Calculated properties

Y₂MnSnO₆ (R3) | r2SCAN+U | EFG V_zz (Mn): 2.37 ×10²¹ V/m² | EFG asymmetry (Mn): 0.01 | magnitude of C_Q(Mn): 18.9 MHz | highest NQR transition frequency for Mn: 5.68 MHz | EFG V_zz (Sn): 2.00 ×10²¹ V/m² | EFG asymmetry (Sn): 0.01